First-principles data

compound	symmetry	case	experiment	theory	remark	net magnetization [μB per atom]
Y<sub>2</sub>Co<sub>5</sub>P<sub>2</sub>	P4/mmm	(001) plane strained biaxially by +3%, remaining dimensions unchanged	-	HSE06	-	0.66
RbAcTa<sub>2</sub>O<sub>7</sub>	P4/mmm	-	-	r2SCAN	-	0.00
α-O	C2/m	initial space group C2/c	-	DD-r2SCANH	-	1.00
Mn3Ge5Br16	Cm	-	-	r2SCAN	the magnetic order is undecided	0.21
MnIr2Al3	P4/mmm	-	-	r2SCAN	-	0.46
VNiPt<sub>2</sub>	P4/mmm	-	-	r2SCAN+rVV10	-	0.28
Mg<sub>2</sub>WPt<sub>9</sub>	P4/mmm	-	-	r2SCAN	-	0.00
Ti3FePd2Al3	P-62m	-	-	r2SCAN	-	0.17
Ni<sub>6</sub>ZnGe	P-6m2	-	-	r2SCAN	-	0.00
CoNi	P4/nmm	-	CoNi (Fm-3m): saturation moment per atom = 1.2 μB (extrapolated to 0 K and infinite field, magnetic induction)	r2SCAN	-	1.27
MgZn2N2	P-3m1	-	-	r2SCAN+rVV10	-	0.00
LaO(O<sub>2</sub>)	Pmmn	-	-	r2SCAN+rVV10	the magnetic order is undecided	0.25